DFT results

formula, symmetry, system, functional, result
SnSi3, Imm2, -0.8% uniaxial strain along [001], r²SCAN, lowest optical phonon frequency at Γ (imaginary shown as negative) 50.89 1/cm
tetragonal InGa2P2As, "I-4m2, No. 119", -, r²SCAN, lowest optical phonon frequency at Γ (imaginary shown as negative) 72.56 1/cm; lattice thermal conductivity (κxx + κyy + κzz)/3 at 300 K 35.85 W m⁻¹ K⁻¹; in-plane (⊥ c) lattice thermal conductivity at 300 K 39.28 W m⁻¹ K⁻¹; directionally averaged lattice thermal conductivity at 300 K without isotope scattering 36.62 W m⁻¹ K⁻¹
ThCr2Si2-type SrCo2Si2, -, -, HSE, lowest optical phonon frequency at Γ (imaginary shown as negative) 154.5 1/cm
Ge2SeTe, R-3m, -, GGA-PBEsol, lowest optical phonon frequency at Γ (imaginary shown as negative) -81.94 1/cm
tetragonal Pt5GaP, "P4/mmm, No. 123", with the lattice vectors of Pt5SnP, r²SCAN, lowest optical phonon frequency at Γ (imaginary shown as negative) 46.27 1/cm
tetragonal Ag2CuSbTe4, "I-42m, No. 121", uniaxial strain ε = -1% along [100], PET-OMAD-S (machine-learned potential), lowest optical phonon frequency at Γ (imaginary shown as negative) 27.06 1/cm
rhombohedral Al4P3Sb, "R3m, No. 160", uniaxial strain ε = -1.2% along [0001], r²SCAN, lowest optical phonon frequency at Γ (imaginary shown as negative) 58.02 1/cm; lattice thermal conductivity (κxx + κyy + κzz)/3 at 300 K 34.53 W m⁻¹ K⁻¹; in-plane (⊥ c) lattice thermal conductivity at 300 K 44.84 W m⁻¹ K⁻¹; directionally averaged lattice thermal conductivity at 300 K without isotope scattering 34.88 W m⁻¹ K⁻¹
NbRuIrCo, Pmmm, -, GGA-PBEsol, lowest optical phonon frequency at Γ (imaginary shown as negative) 147.8 1/cm; electron-phonon mass enhancement parameter λ 0.378; conduction-electron mean free path at 300 K 7.793 nm